Calculated properties

When Na3Y2MnO6 [C2/m] is calculated with r2SCAN+U, the volume is 13 Å³/atom. When B<sub>4</sub>PAs<sub>2</sub>Sb [R3m] ((11-20) biaxial strain, ε<sub>∥</sub> = +1%, ε<sub>⊥</sub> = 0) is calculated with GFN1-xTB (tight binding) (remark: without LO-TO splitting), the highest zone-center phonon frequency is 744 cm-1. We ran AM05 on VNi<sub>5</sub> [F-43m] (remark: doubtful: it includes the strain energy of another functional's geometry) and found that its formation energy is 0.0 eV/atom. We ran r2SCAN+rVV10 on Cs<sub>2</sub>NbBr<sub>5</sub>Cl [I4mm] and found that its energy above hull is 0.0 meV/atom, its cohesive energy is 3.56 eV/atom and its density is 4.37 g/cm³. We ran HSE06 on C on O's site next to Hf on Ga's site in β-Ga2O3 [C2/m] and found that its metastable transition level above valence band (+1/0) is 3.43 eV, its metastable transition level below conduction band (+1/0) is 0.75 eV, its metastable transition level above valence band (0/-1) is 3.01 eV and its metastable transition level below conduction band (0/-1) is 1.17 eV. When SrZnGa3 [I4mm] is calculated with r2SCAN, the interband ε2 (0.5 eV) is 30, the interband ε2 (0.75 eV) is 21, the interband ε2 (1 eV) is 15, the interband ε2 (1.25 eV) is 13, the interband ε2 (1.5 eV) is 19 and the interband ε2 (2 eV) is 22. We ran r2SCAN+U on a neutral Cr-site vacancy (V<sub>Cr</sub>) in delafossite PdCrO<sub>2</sub> (Cr-rich limit) and found that its formation energy is 6.0 eV. We ran r2SCAN on a neutral Co vacancy in NiCo2S4 [Fd-3m] (Co-rich) and found that its unrelaxed formation energy is 3.14 eV. When Nb<sub>2</sub>CdC [P6<sub>3</sub>/mmc] is calculated with PBEsol+DMFT, the largest lasting moment of a d shell in the paramagnet is 0.000 μB, the largest instantaneous moment of a d shell is 1.713 μB and the mass enhancement of the quasiparticles is 1.087. When Li4FeAsO6 [C2] is calculated with HSE06, the calculated band gap is 3.6 eV. When a dilute solid solution of copper in Sc<sub>3</sub>Ti<sub>6</sub>N<sub>8</sub> [P-31m] is calculated with r2SCAN, the heat of solution of Cu is 3.32 eV, the heat of solution of Cu at saturation is 3.40 eV, the change of volume by one atom of Cu is 11.8 Å³ and the excess of the heat at saturation over that from the element is 0.07 eV. When In(NO3)3 [Cc] is calculated with r2SCAN, the strongest infrared line is 1422 cm-1, the strongest infrared line's intensity is 1245 km/mol, the total infrared intensity is 7059 km/mol and the highest polar longitudinal frequency is 1550 cm-1. We ran r2SCAN on La4Pt3Au [Pmm2] and found that its electrons per atom (filled shells, La 5d) is 2.1, its band centre from the Fermi level (filled shells, La 5d) is -2.56 eV, its electrons per atom (filled shells, La 4f) is 0.2, its band centre from the Fermi level (filled shells, La 4f) is -2.42 eV, its electrons per atom (filled shells, Pt 5d) is 8.9 and its band centre from the Fermi level (filled shells, Pt 5d) is -3.32 eV. When Sc<sub>2</sub>MgFe [P4/mmm] is calculated with r2SCAN, the width of hyperbolic range is 0.00 eV and the mean interband ε2 from 800 to 2500 nm is 29. When WTeCl9 [P-1] is calculated with r2SCAN+U+rVV10, the effective density of valence states at 300 K is 7.7e+19 per cm³, the distance to the next valence band of its spin is 0.03 eV and the distance to the valence top of the other spin is 0.99 eV. When Pb2YSbO6 [Fm-3m] is calculated with HSE06, the calculated band gap is 3.6 eV. When amorphous Ge48Sb14Se27Te11 is calculated with r2SCAN with HSE06's shift (remark: a learned potential made the glass; this method failed a lab check: Tauc gap, between like materials), the calculated Tauc gap is 0.435 eV. We ran HSE06 on L12 Pt<sub>3</sub>Ag [Pm-3m] (uniaxial strain ε = +1% along [110]) and found that its calculated band gap is 0.0 eV. When BaSn2 [P63/mmc] is calculated with r2SCAN, the permittivity at 633 nm (ε1) is 12 and the permittivity at 633 nm (ε2) is 19. We ran r2SCAN on Sr<sub>2</sub>ZnAsN(100) [P2<sub>1</sub>/m] (outermost layer SrN, subsurface Sr) and found that its surface energy is 0.6 J/m2. We ran r2SCAN on YZrGe<sub>4</sub> [Amm2] and found that its nearest neighbours (Ge–Ge) is 2.52 Å, its nearest neighbours (Zr–Ge) is 2.82 Å and its nearest neighbours (Y–Ge) is 2.92 Å. When ML ZrS<sub>2</sub> supported on As(01-12) is calculated with r2SCAN+rVV10, the unrelaxed work of separation is 0.350 J/m², the spacing is 3.25 Å and the work function of the contact is 4.65 eV. When Tl<sub>2</sub>SrNb<sub>2</sub>O<sub>7</sub> [C2/m] is calculated with r2SCAN+rVV10, the calculated least direct gap is 2.45 eV and the calculated band gap with spin-orbit coupling is 1.79 eV. When Na<sub>2</sub>BaCeBr<sub>8</sub> [P2/m] is calculated with r2SCAN+rVV10, the formation energy is -1.9 eV/atom. When Tl2TiO3 [Pnma] (start: r²SCAN) is calculated with G0W0 from r2SCAN, the least direct gap by G0W0 from r2SCAN is 3.10 eV and the excess of the least direct gap over the band gap by G0W0 from r2SCAN is 0.00 eV. We ran r2SCAN on Li substituting for Bi (site 1 of 2) in rhombohedral BaBiO3 [R-3] (1 in 6) and found that its lattice constant a is 6.050 Å, its lattice constant c is 14.87 Å, its mean distance from the doped site to its 6 nearest neighbours is 2.211 Å and its change in volume per atom is -5.245 %. When monoclinic TlGaSe<sub>2</sub> is calculated with vdW-DF2, the formation energy is -0.6 eV/atom. When tetragonal Cu2ScAlSe4 [I-42m, No. 121] (+1% biaxial strain in the (001) plane) is calculated with r2SCAN, the lowest optical phonon at the zone centre (negative if imaginary) is 57.03 cm⁻¹, the mean electronic relative permittivity is 7.543 and the long-wavelength refractive index (mean over directions) is 2.746. When a small electron polaron in Hg<sub>3</sub>ZnS<sub>4</sub> [P-43m] is calculated with r2SCAN+rVV10 (remark: no self-trapped carrier was found), the trapping energy is 0.00 eV. We ran LDA on YHfN [P-6m2] and found that its density of states within about 0.2 eV of the Fermi level is 0.410 states/eV per atom. We ran r2SCAN on TiTaVRh [P4mm] (remark: metallic, and in good metals electrons carry most of the heat) and found that its bulk over shear modulus is 2.32, its longitudinal sound speed is 5.16 km/s, its transverse sound speed is 2.70 km/s, its mean sound speed is 3.02 km/s, its Debye temperature is 362 K and its minimum lattice thermal conductivity is 0.95 W/(m K). When a neutral Al-site vacancy (V<sub>Al</sub>) (site 1 of 5) in Ba<sub>2</sub>MgAl<sub>7</sub> [P-4m2] (pure-element reservoirs, 30-atom supercell) is calculated with r2SCAN+SOC (remark: doubtful: it includes the strain energy of another functional's geometry), the formation energy is 2.2 eV.